First-principles data

We ran DFT (r2SCAN) on Pd3Ge2O5 [C2/m] and found that its volume of the unit cell (160 atoms) is 1778 Å³.
When MAB phase Mo2AlB2 [Cmmm] is calculated with r2SCAN+rVV10, the unit cell volume is 110.0 Å³, the number of atoms in the cell is 10 and the volume per atom is 11.00 Å³.
When tetragonal NaCuS [P4/nmm] is calculated with DFT (r2SCAN), the cell volume V (6 atoms) is 100.1 Å³.
When tetragonal NbW3 [P4/mmm] is calculated with DFT (PBEsol), the cell volume V (4 atoms) is 64.24 Å³.
When monoclinic In6As2PSb3 [C2/m] is calculated with HISS, the unit cell volume (Z = 2) is 591.7 Å³.
When HfNbN [Cmmm] is calculated with DFT (r2SCAN), the unit cell volume is 173.7 Å³, the number of atoms in the cell is 12 and the volume per atom is 14.48 Å³.
We ran revTPSS on B2 ScPt [Pm-3m] and found that its unit cell volume is 34.92 Å³ and its number of atoms in the cell is 2.
When CaPdO3 [P6322] is calculated with SG4, the unit cell volume is 134.4 Å³ and the number of atoms in the cell is 10.